Simulation summary

crystal & symmetry & functional & ΔH$_f$ [eV per atom] \\
\hline
Pb$_2$CdO$_2$F$_2$ & C2/m & r2SCAN+rVV10 & -1.82 \\
Ca$_2$CuZn$_2$Sb$_3$ & P6$_3$/mmc & r2SCAN+rVV10 & -0.64 \\